At the DFT-r2SCAN level, Na₂SHBr (P2₁/m) shows a first-neighbor distance r(H–S) of 1.35 Å, a first-neighbor distance r(Na–S) of 2.87 Å and a first-neighbor distance r(Na–Br) of 2.91 Å. At the DFT-r2SCAN level, Al₄Fe₃Mn (P4/mmm) shows a first-neighbor distance r(Fe–Al) of 2.63 Å and a d_NN(Mn–Mn) of 2.65 Å. According to DFT-r2SCAN, AuCu₃Y₄ (Pmm2) has a d_NN(Cu–Cu) of 2.69 Å, a first-neighbor distance r(Cu–Au) of 2.79 Å and a first-neighbor distance r(Y–Cu) of 2.83 Å. At the DFT-r2SCAN level, FeMnCaP₂ (I4̄m2) shows a first-neighbor distance r(Fe–P) of 2.32 Å, a first-neighbor distance r(Mn–P) of 2.32 Å and a first-neighbor distance r(Ca–P) of 3.13 Å. At the DFT-r2SCAN level, Pd₇YSb₂ (I4/mmm) shows a first-neighbor distance r(Pd–Sb) of 2.65 Å and a first-neighbor distance r(Y–Pd) of 2.89 Å. According to DFT-r2SCAN, RhRuTi₂ (Fm3̄m) has a first-neighbor distance r(Ti–Rh) of 2.66 Å and a first-neighbor distance r(Ti–Ru) of 2.66 Å. At the DFT-r2SCAN level, Ga₇PdLa₂ (P4mm) shows a first-neighbor distance r(Pd–Ga) of 2.47 Å, a d_NN(Ga–Ga) of 2.48 Å and a first-neighbor distance r(La–Ga) of 3.27 Å. According to DFT-r2SCAN, SnAu₂Sc (Cmcm) has a d_NN(Au–Au) of 2.81 Å, a first-neighbor distance r(Au–Sn) of 2.83 Å and a first-neighbor distance r(Sc–Au) of 2.92 Å. At the DFT-r2SCAN level, Sr5Al (P4/mmm) shows a first-neighbor distance r(Sr–Al) of 3.45 Å and a d_NN(Sr–Sr) of 3.89 Å. According to DFT-r2SCAN, IrRuNaP₂ (I4̄m2) has a first-neighbor distance r(Ir–P) of 2.33 Å, a first-neighbor distance r(Ru–P) of 2.33 Å and a first-neighbor distance r(Na–P) of 3.10 Å. According to DFT-r2SCAN, Zn₄MgY (P6/mmm) has a d_NN(Zn–Zn) of 2.48 Å, a first-neighbor distance r(Mg–Zn) of 2.89 Å and a first-neighbor distance r(Y–Zn) of 3.14 Å. At the DFT-r2SCAN level, ZnSc₂Se (Cmcm) shows a d_NN(Zn–Zn) of 2.60 Å and a first-neighbor distance r(Sc–Se) of 2.67 Å. According to DFT-r2SCAN, ZnRhDy (Pnma) has a first-neighbor distance r(Rh–Zn) of 2.61 Å and a first-neighbor distance r(Dy–Rh) of 2.88 Å. According to DFT-r2SCAN, Al₁₂Ga₃Zn (P4/mmm) has a d_NN(Al–Al) of 2.80 Å, a first-neighbor distance r(Zn–Al) of 2.80 Å and a first-neighbor distance r(Ga–Al) of 2.83 Å. According to DFT-r2SCAN, Ti₂Ba₅N₆ (P1̄) has a first-neighbor distance r(Ti–N) of 1.88 Å and a first-neighbor distance r(Ba–N) of 2.61 Å. According to DFT-r2SCAN, NaSr3NbO6 (R-3c) has a first-neighbor distance r(Nb–O) of 2.01 Å, a first-neighbor distance r(Na–O) of 2.39 Å and a first-neighbor distance r(Sr–O) of 2.53 Å. According to DFT-r2SCAN, Mg2Co (I4/mcm) has a d_NN(Co–Co) of 2.48 Å and a first-neighbor distance r(Mg–Co) of 2.70 Å. According to DFT-r2SCAN, Sr2Au3SnGe4 (P-4m2) has a first-neighbor distance r(Au–Ge) of 2.52 Å, a first-neighbor distance r(Sn–Ge) of 2.76 Å and a first-neighbor distance r(Sr–Ge) of 3.44 Å. At the DFT-r2SCAN level, Ga₈ZnSc₂ (P4/mmm) shows a first-neighbor distance r(Zn–Ga) of 2.56 Å, a d_NN(Ga–Ga) of 2.86 Å and a first-neighbor distance r(Sc–Ga) of 2.88 Å. According to DFT-r2SCAN, SnSr₂Ge₃ (Pnma) has a d_NN(Ge–Ge) of 2.52 Å, a first-neighbor distance r(Sn–Ge) of 2.76 Å and a first-neighbor distance r(Sr–Ge) of 3.25 Å. At the DFT-r2SCAN level, Ir₉W₂Ti (P4/mmm) shows a first-neighbor distance r(W–Ir) of 2.68 Å, a d_NN(Ir–Ir) of 2.72 Å and a first-neighbor distance r(Ti–Ir) of 2.73 Å. At the r2SCAN+U level, PdCoO₄ (P2₁/c) shows a first-neighbor distance r(Co–O) of 1.86 Å and a first-neighbor distance r(Pd–O) of 1.95 Å. At the r2SCAN+U level, diiron nickel tetraoxide (NiFe₂O₄) (P4₁22) shows a first-neighbor distance r(Fe–O) of 1.88 Å and a first-neighbor distance r(Ni–O) of 2.05 Å. According to DFT-r2SCAN, In₉Mg₂Sr₃ (Immm) has a d_NN(In–In) of 2.92 Å, a first-neighbor distance r(Mg–In) of 2.98 Å and a first-neighbor distance r(Sr–In) of 3.48 Å.